formula  method  remark  result
I-42m Cu2CdSiTe4(110) on Ama2 Sr2SnS4(100)  r²SCAN+rVV10 with HSE06 band edges  -  ΔE_v (Cu2CdSiTe4 relative to Sr2SnS4) 1.14 eV; ΔE_c (Cu2CdSiTe4 relative to Sr2SnS4) -1.31 eV
P-3m1 CaMg2N2(0001) on F-43m GaN(110)  r²SCAN+rVV10 with HSE06 band edges  -  ΔE_v (CaMg2N2 relative to GaN) 0.198 eV; ΔE_c (CaMg2N2 relative to GaN) 0.500 eV
Pmc21 ScAlN2(100) [wurtzite (11-20)] on 4H SiC(10-10)  r²SCAN+rVV10 with HSE06 band edges  -  ΔE_v (ScAlN2 relative to SiC) -0.89 eV; ΔE_c (ScAlN2 relative to SiC) 0.18 eV
P63/mmc WSe2(0001) on Fd-3m Mg2GeO4(111)  r²SCAN+rVV10 with HSE06 band edges  -  ΔE_v (WSe2 relative to Mg2GeO4) 4.35 eV; ΔE_c (WSe2 relative to Mg2GeO4) 0.51 eV
I-42d ZnGeAs2(110) on I-42d ZnSnP2(110)  r²SCAN+rVV10 with HSE06 band edges  not checked against measurements  ΔE_v (ZnGeAs2 relative to ZnSnP2) 0.46 eV; ΔE_c (ZnGeAs2 relative to ZnSnP2) -0.24 eV
C2/c GdNbO4(010) on P2/c GdTaO4(010)  r²SCAN+rVV10 with HSE06 band edges  4f levels left out  ΔE_v (GdNbO4 relative to GdTaO4) -0.0368 eV; ΔE_c (GdNbO4 relative to GdTaO4) -0.452 eV
R-3m GeSb2Te4(0001) on Fd-3m Si(111)  r²SCAN+rVV10 with HSE06 band edges  -  ΔE_v (GeSb2Te4 relative to Si) 0.555 eV
Fm-3m KBr(110) on P63/mmc BaAgSb(10-12), coincidence cell 2  r²SCAN+rVV10 with HSE06 band edges  -  ΔE_v (KBr relative to BaAgSb) -4.07 eV; ΔE_c (KBr relative to BaAgSb) 1.09 eV